Calculated properties

According to r2SCAN+SOC, MgNi2-type Fe2Sc has a magnetocrystalline anisotropy constant of 0.15 MJ/m³, a magnetocrystalline anisotropy energy of 0.021 meV per magnetic atom, a μ₀H_K of 0.43 T, a magnetic hardness parameter √(K/(μ₀M_s²)) of 0.49, a theoretical maximum energy product of 159 kJ/m³ and a spin magnetization μ₀M of 0.89 T.
According to r2SCAN+SOC, the Mn-Zn compound MnZn2 [I4/mmm, No. 139] has a magnetocrystalline anisotropy constant of -0.87 MJ/m³, a magnetocrystalline anisotropy energy of -0.23 meV per magnetic atom and a spin magnetization μ₀M of 1.03 T.
According to r2SCAN+SOC, the Sc-W-Fe compound Sc3WFe8 [R3m, No. 160] has a magnetocrystalline anisotropy constant of 1.97 MJ/m³, a magnetocrystalline anisotropy energy of 0.26 meV per magnetic atom, a μ₀H_K of 4.8 T, a magnetic hardness parameter √(K/(μ₀M_s²)) of 1.54, a theoretical maximum energy product of 208 kJ/m³ and a spin magnetization μ₀M of 1.02 T.
At the r2SCAN+SOC level, the V-Mo-Ru compound V4MoRu3 [Pmmm, No. 47] shows a magnetocrystalline anisotropy constant of 0.020 MJ/m³, a magnetocrystalline anisotropy energy of 0.0034 meV per magnetic atom and a spin magnetization μ₀M of 0.15 T.
According to r2SCAN+SOC, the Hf-Fe-In compound HfFeIn5 [P4/mmm, No. 123] has a magnetocrystalline anisotropy constant of -1.44 MJ/m³.
At the r2SCAN+SOC level, the V-Mo-Rh compound V2MoRh [P4/mmm, No. 123] shows a magnetocrystalline anisotropy constant of -0.33 MJ/m³, a magnetocrystalline anisotropy energy of -0.038 meV per magnetic atom and a spin magnetization μ₀M of 0.21 T.
According to r2SCAN+SOC, Ba2SrRhO6 (barium strontium rhodium oxide) [Fm-3m, No. 225] has a magnetocrystalline anisotropy constant of 0.17 MJ/m³ and a magnetocrystalline anisotropy energy of 0.16 meV per magnetic atom.
According to r2SCAN+SOC, the Pd-Mn-In compound Pd2MnIn [Pmmm, No. 47] has a magnetocrystalline anisotropy constant of 0.56 MJ/m³ and a magnetocrystalline anisotropy energy of 0.22 meV per magnetic atom.